Calculated properties

## Co2Ni2Be3Ge (space group R-3m)
r²SCAN results
conventional cell volume (hexagonal axes, 24 atoms): 227.8 Å³

## SrTiNi2Zn (space group Amm2)
r²SCAN results
conventional cell volume (10 atoms): 183.7 Å³

## K2Ba2Pt (space group P6_3/mmc)
r²SCAN results
conventional cell volume: 559.2 Å³
number of formula units Z: 2

## Sc2Ge2Se7 (space group C2/m)
r²SCAN results
conventional cell volume: 598.5 Å³
number of atoms in the cell: 22

## anti-CdCl2-type caesium oxide (space group R-3m)
r²SCAN results
conventional cell volume (hexagonal axes, Z = 3): 307.6 Å³

## LaPd7B2 (space group P-6m2)
PBEsol results
conventional cell volume (Z = 1): 178.8 Å³
volume per atom: 17.88 Å³

## Cs2AuAsCl6 (space group Fm-3m)
PBEsol results
conventional cell volume (Z = 4): 1085 Å³

## Zr2N (space group P-31m)
r²SCAN results
conventional cell volume: 144.1 Å³
number of atoms in the cell: 9

## NbNBr (space group R-3m)
r²SCAN results
conventional cell volume (hexagonal axes, Z = 6): 326.3 Å³

## PtNi3Cu2 (space group P-3m1)
HSEsol results
conventional cell volume: 144.9 Å³
number of atoms in the cell: 12
volume per atom: 12.07 Å³

## Ir4Pt (space group I4/m)
PET-MAD-S 1.6 (machine-learned potential) results
conventional cell volume (Z = 2): 144.2 Å³

## CoNi2Si3 (space group P4/mmm)
SevenNet-0 (machine-learned potential) results
remark: doubtful: it relaxed to a cell whose proportions differ from the given one's by over 8%
conventional cell volume: 67.89 Å³
number of atoms in the cell: 6

## Ni2Fe3 (space group Immm)
HSE06 results
remark: doubtful: it relaxed to a cell whose proportions differ from the given one's by over 8%
conventional cell volume: 119.7 Å³
number of formula units Z: 2

## Cu3Mn3O8 (space group P43212)
r2SCAN+U results
conventional cell volume (56 atoms): 571.8 Å³
volume per atom: 10.21 Å³

## HfTiCSb (space group P-6m2)
PBEsol results
conventional cell volume: 125.9 Å³
number of atoms in the cell: 8
volume per atom: 15.74 Å³

## Lu2S3 (lutetium sulfide) (space group P2_1/m)
HSE06 results
conventional cell volume: 247.6 Å³
number of atoms in the cell: 10
volume per atom: 24.76 Å³

## ScTiPt2 (space group Pmma)
HSE06 results
conventional cell volume (8 atoms): 133.0 Å³

## Ti3Pt2CuAl6 (space group Imm2)
TPSS results
conventional cell volume (Z = 2): 360.5 Å³

## CdSr4O5 (space group C2/m)
SevenNet-l3i5 (machine-learned potential) results
conventional cell volume: 336.5 Å³
number of formula units Z: 2

## HfTiBr6 (space group Fm-3m)
PBEsol results
remark: not the ground state
conventional cell volume: 1111 Å³
number of formula units Z: 4
volume per atom: 34.72 Å³

## CsMn4AsS3 (space group P42/m)
HSE06 results
conventional cell volume: 886.7 Å³
number of atoms in the cell: 36

## NaIn3 (space group I4/mmm)
OFR2 results
conventional cell volume (8 atoms): 195.4 Å³

## InTa3O9 (space group P2_1/m)
r²SCAN results
conventional cell volume: 313.6 Å³
number of formula units Z: 2

## rutile chromium dioxide (space group P4_2/mnm)
PBEsol results
conventional cell volume: 55.86 Å³
number of formula units Z: 2